Calculated properties

compound & symmetry & functional & result \\
\hline
Na$_2$HgBr$_3$Cl & Cm & PBEsol & unit cell volume 403.2 Å³; number of formula units Z 2; volume per atom 28.80 Å³ \\
ZrVN$_2$ & P4/mmm & PBEsol & unit cell volume 41.46 Å³; number of formula units Z 1 \\